Computed values

r²SCAN run on N4Y5 in No. 166 (remark: the magnetic order is undecided) finished: net magnetic moment = 0.77 μB per formula unit